Computed values

Mn<sub>3</sub>Fe<sub>6</sub>Si<sub>2</sub>Ge (Immm, orthorhombic) by HSEsol (remark: doubtful: the cell isn't fully relaxed; another spin order may be lower) → magnetic moment 26.71 μB/formula unit
TiAlCo4 (F-43m) by r2SCAN (remark: doubtful: two programs disagree under PBEsol) → magnetic moment 5.28 μB/formula unit
Rh<sub>5</sub>Fe (P4/mmm, tetragonal) by PBEsol (remark: not the ground state) → magnetic moment 2.40 μB/formula unit
MoN (Pnma, orthorhombic) by r2SCAN → magnetic moment 0.00 μB/formula unit
Re<sub>3</sub>S<sub>2</sub>I<sub>2</sub>Br<sub>3</sub> (I4, tetragonal) by PBE → magnetic moment 0.00 μB/formula unit
MoVSe4 (P-6m2) by LDA → magnetic moment 0.50 μB/formula unit
TaCr<sub>2</sub>Ga (P4/mmm, tetragonal) by SCAN (remark: another spin order may be lower) → magnetic moment 3.82 μB/formula unit
ScSiTe<sub>3</sub> (R-3, rhombohedral) by r²SCAN+rVV10 → magnetic moment 0.00 μB/formula unit
Bi4F15 (R-3c) by r2SCAN → magnetic moment 0.61 μB/formula unit
FrCaI<sub>3</sub> (Cmcm, orthorhombic) by r²SCAN+rVV10 → magnetic moment 0.00 μB/formula unit
ScFe<sub>3</sub>Al<sub>2</sub> (C2/m, monoclinic) by r2SCAN → magnetic moment 5.90 μB/formula unit
U<sub>3</sub>AsN<sub>4</sub> (P4/mmm, tetragonal) by r2SCAN → magnetic moment 3.00 μB/formula unit
γ-P<sub>3</sub>N<sub>5</sub> by r2SCAN → magnetic moment 0.00 μB/formula unit
CuZn<sub>3</sub>InS<sub>5</sub> (C222<sub>1</sub>, orthorhombic) by r²SCAN+rVV10 → magnetic moment 0.00 μB/formula unit
Hf<sub>2</sub>TaMoC<sub>4</sub> (R-3m, rhombohedral) by r2SCAN → magnetic moment 0.00 μB/formula unit
NaGaTe2 (R-3m) by r²SCAN+rVV10 → magnetic moment 0.00 μB/formula unit
Ag2PaF7 (C2/c) by r²SCAN+rVV10 → magnetic moment 0.00 μB/formula unit
Y2NiHfO6 (P21/c) by r²SCAN+U → magnetic moment 0.00 μB/formula unit
K2RuCl6 (potassium ruthenium chloride) (P-3m1) by rSCAN (remark: another spin order may be lower) → magnetic moment 2.00 μB/formula unit
Na<sub>2</sub>Li<sub>2</sub>NpO<sub>4</sub> (C2/m, monoclinic) by r²SCAN+U → magnetic moment 0.00 μB/formula unit
Tl<sub>4</sub>PaU<sub>3</sub>S<sub>12</sub> (Im-3m, cubic) by r²SCAN+rVV10 → magnetic moment 0.00 μB/formula unit
Co<sub>3</sub>AgCu<sub>4</sub> (Cm, monoclinic) by r2SCAN (remark: another spin order may be lower) → magnetic moment 5.45 μB/formula unit
Y<sub>2</sub>OSe<sub>2</sub> (Pnma, orthorhombic) by r2SCAN → magnetic moment 0.00 μB/formula unit
CaZrNi<sub>10</sub> (P6/mmm, hexagonal) by PBEsol (remark: another spin order may be lower) → magnetic moment 2.99 μB/formula unit